Computed values

Crystal  Functional  Remark  in-plane (⊥ c) lattice thermal conductivity at 300 K [W m-1 K-1]  Average lattice thermal conductivity of the isotopically pure crystal at 300 K [W m-1 K-1]  lab value
wurtzite cadmium sulfide  GGA-PBEsol  doubtful  14.34  15.32  thermal conductivity 14 W/(m K) (greenockite, in the basal plane)